Simulation summary

When a hexagonal Sc2O2S (0001)/orthorhombic Ag2SeO4 (001) stack is calculated with r²SCAN+rVV10, the work of interfacial separation is 0.90 J m⁻², the shortest nearest-neighbor distance across the interface is 2.29 angstrom and the interfacial dipole shift is -0.39 eV.
When the V_Y[0] defect in Y4SiSe3 (I4/mmm) (site 4e at 0 0 0.24, Y-rich) is calculated with r²SCAN, the defect formation energy is 1.9 eV.